Calculated properties

[rev-vdW-DF2] K4P3I3 [Cm, no. 8]: cell volume = 872.7 Å³, number of atoms in the cell = 20
[PET-OMat-S (machine-learned potential)] SrAg2P [I-4m2]: unit cell volume = 195.0 Å³, number of atoms in the cell = 8